Crystal	Space group	Theory	Maximum polar LO phonon wavenumber [cm^-1]	measured
α-Mg2GeO4	-	r2SCAN	869	-
NbBa3As3O	Pnma, #62	r2SCAN and r2SCAN+rVV10	673	-
Na2BSO4F3	P-1, #2	r2SCAN	1291	-
Ba2GeS4	P21/m	r2SCAN and r2SCAN+rVV10	426	-
Ga2MgTe4	I-42m, #121	r2SCAN and r2SCAN+rVV10	273	-
rocksalt RbF	Fm-3m, #225	r2SCAN	273	zone-centre LO phonon = 286 cm⁻¹ (NaCl structure, 80 K, inelastic neutron scattering)
RbVO6S	P212121, #19	r2SCAN	1311	-
PbK2O3	P63/mcm, #193	r2SCAN	473	-
Ca6MoO8	I4/mmm	r2SCAN+U and HSE06	619	-
Li2Sn(OH)6·2H2O	P21/c, #14	r2SCAN and r2SCAN+rVV10	3545	-
PuPO4	P21/c	r2SCAN and HSE06	1166	-
AlInCu2SeS3	P1, #1	r2SCAN	447	-
h-BN	P63/mmc, #194	r2SCAN and r2SCAN+rVV10	1620	BN (cubic, F-43m): zone-centre LO phonon = 1304 cm⁻¹ (polycrystal, 300 K, Raman)
BaLa2Te5O14	C2/c, #15	r2SCAN	815	-
BaMo2O12P2	P21/c, #14	r2SCAN	1137	-
CrCuF5	C2/c, #15	r2SCAN+U and HSE06	754	-
Mg2EuSb2	P-3m1, #164	PBEsol+U	253	-
Ca2BaSe3	P-3m1, #164	r2SCAN and r2SCAN+rVV10	249	-
AuBa2P	Fm-3m, #225	r2SCAN and r2SCAN+rVV10	213	-
SrAgP	P63/mmc	r2SCAN	275	-
Ta4Li2O11	R-3c, #167	r2SCAN	917	-
In4P6N12S	Cm, #8	r2SCAN	1265	-
CaSeO4·2H2O	C2/c, #15	r2SCAN and r2SCAN+rVV10	3642	-
CrLuO4	I4122, #98	r2SCAN+U and HSE06	948	-